Simulation summary

compound & symmetry & case & method & result & experiment \\
\hline
MoS2, doped with 10^19.4 cm⁻³ Nb, grown at 1100 °C with anion share 0.9 & - & - & VASP (PBEsol) & log10 of the holes per cm³ 18.90; acceptor level 0.0980 eV; log10 of the solubility per cm³ 21.00; supersaturation -1.02 eV & - \\
NbSSe & P3m1, no. 156 & lattice parameters set to MoSSe values & HSE03 & theoretical band gap 0.00 eV & - \\
NaCl-type GdBi & - & - & r2SCAN+rVV10 & density 9.52 g/cm³; cohesive energy 4.52 eV/atom; states at Fermi level 0.12 per eV per atom & - \\
Hg2TeS & I-42d & temperature: 300 & scattering in proportion to the density of states in r2SCAN with spin-orbit coupling & Seebeck coefficient without doping at 300 K, with scattering in proportion to the density of states -124 μV/K & - \\
HfOF$_{2}$ & P3$_{1}$21, no. 152 & - & r2SCAN, of the electrons alone, at long wavelengths & refractive index 1.604; birefringence 0.055 & - \\
VB2 & P6/mmm & on the lattice of TaB2 & PBEsol & density of states within about 0.2 eV of the Fermi level 0.582 states/eV per atom; mean Fermi velocity 3.831 10⁵ m/s; shear modulus (Hill average) 149.1 GPa; Young's modulus (Hill average) 333.6 GPa; elastic constant C11 453.3 GPa; elastic constant C12 43.86 GPa & unstrained VB2 (P6/mmm): Young's modulus 510 GPa \\
La2RuGe & Amm2 & - & PBE & volume 25.5 Å³/atom & - \\
Si$_{4}$Ge$_{2}$CSn & P3m1, no. 156 & - & GFN1-xTB (tight binding) & density of states within about 0.4 eV of the Fermi level 0.263 states/eV per atom & - \\